Crystal; Space group; Functional; Result
PdCu₅; Cmmm, #65; DFT-r2SCAN; "elastic constant (C11) 210 GPa; elastic constant (C12) 145 GPa; elastic constant (C13) 146 GPa; elastic constant (C22) 202 GPa; elastic constant (C23) 152 GPa; elastic constant (C33) 206 GPa"
C₁₃H₁₅AlN₂; P1̄, #2; r2SCAN+rVV10; "elastic constant (C44) 9.4 GPa; elastic constant (C55) 6.2 GPa; elastic constant (C66) 4.8 GPa; elastic constant (C14) 1.2 GPa; elastic constant (C15) -1.5 GPa; elastic constant (C16) -1.0 GPa"